monoclinic Sr$_3$NiScO$_6$ [#15], (11$\bar{1}$) slab, terminated by 2 Sr, with O beneath, from the bulk band edges by DFT-HSE06 -> surface electron affinity 1.51 eV